compound	space group	theory	remark	total spin moment [μB/formula unit]
orthorhombic Ni3O6Rb	Cmcm, #63	r2SCAN+rVV10	the magnetic order is undecided	0.00
orthorhombic CdLi2S2Se2Si	Pmn21, #31	DFT (r2SCAN)	-	0.00